Calculated properties

Within r2SCAN+rVV10, C30H24N10O2 (space group P-1) is found to have a H–O nearest-neighbor distance of 1.00 Å, a H–N nearest-neighbor distance of 1.03 Å, a C–H nearest-neighbor distance of 1.08 Å, a C–N nearest-neighbor distance of 1.33 Å and a C–O nearest-neighbor distance of 1.36 Å. Within r2SCAN, Ag6 Mg1 Zn12 (space group R-3m, rhombohedral) is found to have a shortest Zn–Zn bond length of 2.51 Å, an Ag–Zn nearest-neighbor distance of 2.61 Å and a Mg–Zn nearest-neighbor distance of 2.79 Å. B3 Li1 S6 Sr1 (space group Cc, monoclinic) was studied in r2SCAN, where its B–S nearest-neighbor distance equals 1.77 Å, its Li–S nearest-neighbor distance equals 2.49 Å and its Sr–S nearest-neighbor distance equals 3.03 Å. Within r2SCAN, Ca2 Ga10 Pd1 (space group I4/mmm, tetragonal) is found to have a shortest Ga–Ga bond length of 2.44 Å, a Pd–Ga nearest-neighbor distance of 2.56 Å and a Ca–Ga nearest-neighbor distance of 3.21 Å. Ba1 F6 Ga1 (space group R-3m, rhombohedral) was studied in r2SCAN, where its Ga–F nearest-neighbor distance equals 1.89 Å and its Ba–F nearest-neighbor distance equals 2.74 Å. SrMg2CoH8 (space group P-3m1) was studied in r2SCAN, where its Co–H nearest-neighbor distance equals 1.56 Å, its Mg–H nearest-neighbor distance equals 1.88 Å and its Sr–H nearest-neighbor distance equals 2.63 Å. Within r2SCAN, Au6 Ca1 Ga4 (space group P-6, hexagonal) is found to have an Au–Ga nearest-neighbor distance of 2.50 Å and a Ca–Au nearest-neighbor distance of 3.02 Å. Cu3 Pd2 Zn3 (space group Pmmm, orthorhombic) was studied in r2SCAN, where its shortest Cu–Cu bond length equals 2.60 Å, its Cu–Zn nearest-neighbor distance equals 2.61 Å and its Pd–Zn nearest-neighbor distance equals 2.61 Å.